Computed values

| Crystal | Symmetry | System | Theory | Remark | Defect formation energy E^f for a mid-gap Fermi level [eV] |
|---|---|---|---|---|---|
| Bi3LuO6 | R-3 | O vacancy (V(O)), 18f position, fractional coordinates 0.02, 0.17, 0.87, synthesis conditions most favouring the defect | r2SCAN with HSE06 band edges | further charges may be stable | 0.69 |
| ordered Mg0.125Cd0.875Te | F-43m | F-for-Te substitution (F(Te)), Wyck. 16e, frac. coords 0.12 0.12 0.12, defect's lowest-energy growth limit | r2SCAN+rVV10 with HSE06 band edges | - | 2.17 |
| C7H10N2 | P2_1/c | H vacancy (V(H)), Wyckoff position 4e at (0.4, 0.13, 0.51), chemical potentials fixed by the host's decomposition products | r2SCAN+rVV10 with HSE06 band edges | further charges may be stable | 1.08 |
| low-temperature monoclinic BiPO4 | - | Sn-for-Bi substitution (Sn(Bi)), in the growth limit that most favours this defect | r2SCAN with HSE06 band edges | - | 1.14 |
| ZnMg2Te3 | Cc | Mg on the Zn site (Mg(Zn)), in the growth limit that most favours this defect | r2SCAN+rVV10 with HSE06 band edges | - | -0.03 |
| 2H-WS2 | P6_3/mmc | Mg-for-W substitution (Mg(W)), in the growth limit that most favours this defect | r2SCAN+rVV10 with HSE06 band edges | further charges may be stable | 3.31 |
| ordered Mg0.25Zn0.75Se | I-42m | Al-for-Mg substitution (Al(Mg)), in the growth limit that most favours this defect | r2SCAN with HSE06 band edges | - | -0.40 |
| Ca2Al2O5 | Ima2 | interstitial O, in the growth that favours it most | r2SCAN with HSE06 band edges | further charges may be stable | -0.45 |
| TaLiO3 | Pnma | F-for-O substitution (F(O)), 4c site (0.39, 0.25, 0.69), most favorable growth conditions for this defect | r2SCAN with HSE06 band edges | further charges may be stable | -0.85 |
| half-Heusler PdScSb | - | Ge-for-Sb substitution (Ge(Sb)), in the growth limit that most favours this defect | r2SCAN with HSE06 band edges | - | -0.07 |
| Al2CaTe4 | P4/nbm | Ca vacancy (V(Ca)), in the growth limit that most favours this defect | r2SCAN+rVV10 with HSE06 band edges | - | 0.63 |
| ZnRh2Se4 | Fd-3m | Tm on Zn's site, in the growth that favours it most | r2SCAN with HSE06 band edges | further charges may be stable | 1.67 |
| LiGaSi2O6 | C2/c | Li vacancy, in the growth that favours it most | r2SCAN with HSE06 band edges | further charges may be stable; The perfect crystal gains by a distortion that a defect or a carrier set off in another calculation, so it is probably unstable at 0 K, and these numbers are for the undistorted form | 0.25 |
| ZnCaSi2O6 clinopyroxene | - | Co-for-Zn substitution (Co(Zn)), in the growth limit that most favours this defect | r2SCAN with HSE06 band edges | further charges may be stable | -0.02 |
| ordered Cu2Cd0.5Zn0.5SnS4 | P-42m | Cu vacancy (V(Cu)), in the growth limit that most favours this defect | r2SCAN with HSE06 band edges | - | 0.58 |
| GaAlN2 | Pmc21 | Ga vacancy, in the growth that favours it most | r2SCAN with HSE06 band edges | - | 6.90 |